Computed values

1. tetragonal Co5InGa4 (P4/mmm): r²SCAN magnetic moment 1.0 μB/formula unit
2. tetragonal Fe2Ni5Al (I4/mmm): r²SCAN net moment 7.90 μB/formula unit
3. monoclinic AgMnTi2F11 (C2/m): r²SCAN (remark: another spin order may be lower) net magnetic moment 5.00 μB per formula unit
4. orthorhombic Ca3Cu12NiO16 (Fmm2): HSE06 total magnetic moment 0.00 μB per formula unit
5. tetragonal PdHg2 (I4/mmm): r²SCAN+rVV10 net moment 0.00 μB/formula unit
6. tetragonal PrZnSbO (P4/nmm): HSE06 (remark: 4f moments left out) net moment 0.00 μB/formula unit
7. orthorhombic Y3NiRh2 (Pnma): r²SCAN total magnetic moment per formula unit 0.00 μB
8. monoclinic NiRhO4 (P2/m): r²SCAN+U total magnetic moment per formula unit 0.26 μB